## Sr₃ZnSn₂ intermetallic (No. 62)
r²SCAN results
cell volume V: 813.6 Å³
number of atoms in the cell: 24